First-principles data

1. BaNi3Ge2 [C2/m, No. 12]: r²SCAN 5p-projected electron count per Ba site in the occupied bands 5.9, band center ε_5p − EF of occupied Ba states -13.74 eV, 3d-projected electron count per Ni site in the occupied bands 8.9, band center ε_3d − EF of occupied Ni states -1.96 eV, 4s-projected electron count per Ge site in the occupied bands 1.6, band center ε_4s − EF of occupied Ge states -8.91 eV
2. Ba2BiFeO5 [Cmc21, No. 36]: r²SCAN+U 5p-projected electron count per Ba site in the occupied bands 5.9, barium 5p band centre (filled states only, valence band top at zero) -11.20 eV, 6s-projected electron count per Bi site in the occupied bands 1.7, bismuth 6s band centre (filled states only, valence band top at zero) -8.32 eV, 6p-projected electron count per Bi site in the occupied bands 1.5, bismuth 6p band centre (filled states only, valence band top at zero) -3.33 eV